compound	space group	system	functional	remark	surface energy [J/m2]
BiSe₂(201)	C2/m, monoclinic	-	r2SCAN+D4	perhaps lowered by a distortion	0.44
ZrCu3	P63/mmc	(0001) surface, 4.2 Å film	HISS	doubtful: it includes the strain energy of another functional's geometry	1.70
Er₄Ga₆Ir₇(100)	Im3̄m, cubic	-	DFT-r2SCAN	-	1.85
MgZr	P4/nmm	(001) surface, 9.5 Å film	r2SCAN+SOC	doubtful: it includes the strain energy of another functional's geometry	0.94
CNNb₂(101̄7)	R3̄m, rhombohedral	-	DFT-r2SCAN	-	1.81
Ca2Sc2Sb2P	I4/mmm	(100) surface, 12.1 Å film	DFT-HSE06	doubtful: it includes the strain energy of another functional's geometry	0.62
CaB2C2	I4/mcm	(101) surface, ending in B over C	DFT-r2SCAN	-	1.49
InNSc₂(001)	Cmcm, orthorhombic	11.2 Å thick	DFT-r2SCAN	-	1.08
Br₃CaIn(010)	Cmcm, orthorhombic	-	r2SCAN+rVV10	-	0.20
FeP₄(001)	C222₁, orthorhombic	10.9 Å thick	r2SCAN+rVV10	-	1.48
AgCa₃Cu(012)	Pmc2₁, orthorhombic	-	r2SCAN+rVV10	-	0.77
Cu₁₆Sb₂Se₂₃Si₇(010)	P1, triclinic	-	DFT-r2SCAN	may be polar	0.34